At the hybrid DFT (HSE06) level, substitutional aluminum on the zinc site in ZnBeSi2P4 [#82] shows a (0/+) level relative to the valence band maximum of 1.92 eV and a (0/+) level's depth below the conduction band minimum of 0.05 eV.